We ran PBEsol on Mo2RhCo (space group I4/mmm) and found that its formation energy is -0.08 eV per atom. When Sc5Zn2Sn (space group I4/mcm) is calculated with r²SCAN, the formation energy is -0.45 eV per atom.